Calculated properties

Within EAM (force field), Ti6MoCu [Pmmm] (remark: doubtful: it relaxed to a cell whose proportions differ from the given one's by over 8%) is found to have a volume of the conventional unit cell (8 atoms) of 133.8 Å³. Within DFT (PBEsol), UIr2Si2 [P4/nmm, No. 129] (remark: not the ground state) is found to have a volume of the conventional unit cell (10 atoms) of 161.5 Å³ and a volume per atom of 16.15 Å³. Within CHGNet 0.3.0 (machine-learned potential), Ag2InSbSe4 [I-4m2, No. 119] is found to have a volume of the conventional unit cell (16 atoms) of 380.7 Å³. Within r2SCAN+U, Ti5GeO12 [I-4m2, No. 119] is found to have a volume of the conventional unit cell (36 atoms) of 407.9 Å³. Ta5V2 [R-3m] was studied in DFT (r2SCAN), where its volume of the conventional unit cell (hexagonal axes) equals 351.3 Å³ and its number of atoms in the cell equals 21. SrGaBS4 [P4/nbm, No. 125] was studied in r2SCAN0, where its volume of the conventional unit cell equals 315.3 Å³, its number of formula units Z equals 2 and its volume per atom equals 22.52 Å³. LiZnSn [F-43m, No. 216] was studied in hybrid DFT (HSE06), where its volume of the conventional unit cell equals 234.8 Å³, its number of formula units Z equals 4 and its volume per atom equals 19.57 Å³. Mn2InGe [I4mm, No. 107] was studied in hybrid DFT (HSE06) (remark: doubtful: it relaxed to a cell whose proportions differ from the given one's by over 8%), where its volume of the conventional unit cell equals 154.5 Å³ and its number of formula units Z equals 2. NbSe2Cl2 [P-1, No. 2] was studied in PET-OMat-S+D3(BJ) (machine-learned potential), where its volume of the conventional unit cell equals 231.1 Å³, its number of atoms in the cell equals 10 and its volume per atom equals 23.11 Å³. body-centered tetragonal indium metal was studied in DFT (r2SCAN) (remark: doubtful: it relaxed to a cell whose proportions differ from the given one's by over 8%), where its volume of the conventional unit cell (2 atoms) equals 53.11 Å³ and its volume per atom equals 26.55 Å³. BaSrTa2O6 [Amm2] was studied in SevenNet-0 (machine-learned potential), where its volume of the conventional unit cell equals 280.8 Å³ and its number of atoms in the cell equals 20. Within MACE-MPA-0 (machine-learned potential), ZrSn3S4Te4 [C2, No. 5] is found to have a volume of the conventional unit cell of 707.5 Å³ and a number of atoms in the cell of 24.